Computed values

## indium(I) sulfide (In2S) [R-3m, no. 166]
PET-MAD-S 1.6 (machine-learned potential) results
ΔE_f: -0.39 eV atom⁻¹

## C16H24CdN8O8 [P-1, no. 2]
r2SCAN+rVV10 results
V_zz at the Cd nucleus: -7.26 ×10²¹ V/m²
Cd-site field-gradient asymmetry parameter: 0.95

## BN [F-43m], Be on B's site next to S on N's site
hybrid DFT (HSE06) results
binding energy of the complex for Be_{B}⁻ + S_{N}⁺ ⇌ (Be_{B}-S_{N})⁰ (positive if bound): 0.78 eV

## Ba7Al4Sb9 [Pmmn, no. 59]
r2SCAN+rVV10 results
DOS at E_F: 0.026 per eV per atom

## Yb4OCl6 [P6_3mc, no. 186], temperature: 300 K
DFT (r2SCAN) results
lattice thermal conductivity: 0.57 W/(m K)
lattice thermal conductivity κ_pure of isotopically pure material: 0.58 W/(m K)
lattice thermal conductivity at a grain size of 100 nm: 0.49 W/(m K)
lattice thermal diffusivity: 0.32 mm²/s
C_V/V: 1.77 MJ/(m³ K)
heat-capacity-weighted phonon–phonon linewidth in per cent of frequency: 7.2

## niobium oxide diiodide (NbOI2) [C2, no. 5], conduction electrons
HSE06 with spin–orbit coupling results
maximum PF/τ at 300 K: 14 ×10¹⁰ W/(m K² s)
maximum PF/τ at 600 K: 28 ×10¹⁰ W/(m K² s)
maximum PF/τ at 900 K: 42 ×10¹⁰ W/(m K² s)

## FrNiNbO2F4 [C2, no. 5]
r2SCAN+U results
m_e* (⊥ bc): 0.69 m_e
m_e*[010]: 18 m_e
electron mass parallel to the c-axis: 38 m_e

## ZnHfN2(100) surface [I4_1/amd, no. 141], top layer ZnHfN2, then ZnHfN2, from the bulk band edges
DFT (r2SCAN) results
E_vac − E_CBM: 2.71 eV